DFT results

At the r2SCAN meta-GGA level, MgVBe2 (Pmm2) (remark: the magnetic order is undecided) shows a magnetic moment of 0.00 μB per atom.